Calculated properties

| crystal | space group | system | method | remark | result |
|---|---|---|---|---|---|
| Fe7Mn6(21-2) surface | P-1 | slab: large | RPBE | - | oxygen adsorption energy calculated with the RPBE functional -1.075 eV |
| Bi2Sc3Se | P-3m1 | - | r2SCAN, for the best-conducting or the mean polarisation | above a zero of ε1 at 0.94 eV that is too damped to count | ħω_p of the lowest plasmon (most conductive polarisation or polarisation average) 15.85 eV |
| BiPt7 | Fm-3m | - | DFT (r2SCAN) | - | N(E_F) with SOC 1.07 per eV per atom |
| HoTlSe2 | R-3m | at T = 300 K | r2SCAN+rVV10 | - | wavenumber below which modes carry 50% of the heat in a polycrystal with 100 nm grains 55 cm-1; wavenumber below which modes carry 90% of the heat in a polycrystal with 100 nm grains 148 cm-1 |